hexagonal ZrFeSb (#186) / DFT-r2SCAN / first-neighbor distance r(Fe–Sb): 2.63 Å / first-neighbor distance r(Zr–Fe): 2.72 Å
monoclinic CoNi4Ru (#12) / DFT-r2SCAN / intraband plasma frequency: 4.85 eV / vF,rms: 3.93 ×10⁵ m/s / product of electrical resistivity ρ and carrier mean free path λ: 9.84 ×10⁻¹⁶ Ω m² / lowest Drude plasma frequency: 4.11 eV / plasma frequency along the direction where it is highest: 5.37 eV / resistivity × MFP along the best axis: 7.87 ×10⁻¹⁶ Ω m²
hexagonal Am(BF4)3 (#176) / DFT-r2SCAN / theoretical minimum direct energy gap: 0.82 eV / theoretical band gap including spin-orbit coupling: 0.52 eV
tetragonal SrCoCl4 (#88) / r2SCAN+U+rVV10 shifted to the HSE06 gap / photon energy hν at the 1 per micron onset of direct absorption: 4.78 eV / theoretical absorption onset relative to the band gap: 0.00 eV / photon energy hν at the 10 per micron onset of direct absorption: 4.82 eV / direct contribution to the absorption coefficient at 589 nm: 0.00 per μm / photovoltaic efficiency limit of a 0.5 μm film from direct optical transitions: 0.0 %
hexagonal Ca3Mg2Pt3 (#193) / DFT-r2SCAN / EFG Vzz (Ca): 1.29 ×10²¹ V/m² / asymmetry parameter η of the Ca EFG tensor: 0.97 / unsigned quadrupole coupling constant (QCC) of Ca: 1.27 MHz / highest-frequency Ca NQR line: 0.245 MHz / EFG Vzz (Mg): -0.04 ×10²¹ V/m²
tetragonal Ba3CaAu4 (#123) / DFT-r2SCAN / compression modulus: 40 GPa
Mn5Si3-type Ti5Si3(10-10) on a monoclinic HfZrO4(001) [ferroelectric hafnia (100)] substrate / r2SCAN+rVV10 / shortest interatomic distance across the interface: 2.05 Å / potential step due to the interface dipole: -0.71 eV
orthorhombic Na2CdCl4 (#55), (111) face, terminated by Cl over Cl and Na, from the bulk band edges / DFT-r2SCAN / CBM depth below vacuum: 3.0 eV